Simulation summary

## C₄P₂F₁₂ (011) surface (No. 2)
r2SCAN+rVV10 results
surface energy: 0.1 J m⁻²